NbV5W6 (space group Immm) by r2SCAN → avg. Bader charge (Nb) 0.57 e, avg. Bader charge (V) 0.75 e, avg. Bader charge (W) -0.72 e